crystal  space group  functional  result
NiAs-type ZrTe  P6$_{3}$/mmc  r²SCAN  unit cell volume 96.44 Å³; number of atoms in the cell 4; volume per atom 24.11 Å³
rhombohedral Co$_{4}$AlGe$_{3}$  R3  r²SCAN  conventional cell volume (hexagonal axes, 24 atoms) 291.4 Å³; volume per atom 12.14 Å³
rhombohedral ScOF  R-3m  PET-OMat-S (machine-learned potential)  unit cell volume (hexagonal axes, 18 atoms) 201.1 Å³
orthorhombic Ag$_{2}$AuSbS$_{4}$  Pmn2$_{1}$  r²SCAN  unit cell volume (16 atoms) 382.9 Å³; volume per atom 23.93 Å³
rhombohedral CoNi$_{3}$  R-3m  GGA-PBEsol  conventional cell volume (hexagonal axes, Z = 3) 124.6 Å³
cubic Nb$_{7}$Rh  Pm-3  GGA-PBE  unit cell volume (Z = 1) 142.8 Å³
rhombohedral MgLa$_{2}$SnO$_{6}$  R-3  WC  unit cell volume (hexagonal axes) 388.7 Å³; number of atoms in the cell 30
monoclinic MnVF$_{6}$  P2$_{1}$/c  r²SCAN  volume of the conventional unit cell 212.3 Å³; number of atoms in the cell 16
Au  -  WC  unit-cell volume (4 atoms) 69.63 Å³; volume per atom 17.41 Å³
hexagonal Y$_{3}$RhAl$_{3}$Ge$_{2}$  P-62m  GGA-PBEsol  conventional cell volume 172.8 Å³; number of atoms in the cell 9
PtCu  P3m1  GGA-PBE  volume of the conventional unit cell (Z = 3) 84.66 Å³
PuOF  P4/nmm  r²SCAN  volume of the conventional unit cell 89.91 Å³; number of formula units Z 2
tetragonal TaIrRhAl  I-4m2  HSE  unit-cell volume 117.9 Å³; number of formula units Z 2; volume per atom 14.73 Å³
L21 Co$_{2}$TiGa  -  r²SCAN0  unit cell volume (16 atoms) 204.5 Å³; volume per atom 12.78 Å³
monoclinic Ba$_{2}$(AsO$_{4}$)F  C2/m  r²SCAN  conventional cell volume 2664 Å³; number of atoms in the cell 160
orthorhombic Sc$_{3}$RuBr$_{4}$  Pnma  r²SCAN+rVV10  unit cell volume 821.4 Å³; number of formula units Z 4; volume per atom 25.67 Å³
CuNiHfO4  Pc  r²SCAN+U  conventional cell volume 757.4 Å³; number of formula units Z 10
Li2TmCuO4  C2/m  r²SCAN  cell volume V (Z = 2) 165.9 Å³; volume per atom 10.37 Å³
hcp Ni  P63/mmc  LDA  unit-cell volume (2 atoms) 20.16 Å³; volume per atom 10.08 Å³
cubic Ca$_{2}$AuGa  Fm-3m  MACE-MPA-0 (machine-learned potential)  cell volume (16 atoms) 395.3 Å³; volume per atom 24.71 Å³
Na6TlBr8  Fm-3m  r²SCAN+rVV10  unit cell volume 1647 Å³; number of atoms in the cell 60
orthorhombic Hf$_{2}$ZrCN$_{2}$  Fmm2  GGA-PBEsol  unit-cell volume (Z = 4) 282.9 Å³; volume per atom 11.79 Å³
orthorhombic Al$_{4}$P$_{3}$Sb  Pmm2  LDA  cell volume 175.0 Å³; number of formula units Z 1
monoclinic ordered Ge$_{0.5}$Si$_{0.5}$O$_{2}$  P2$_{1}$/c  rigid-ion Morse (force field)  conventional cell volume (12 atoms) 106.5 Å³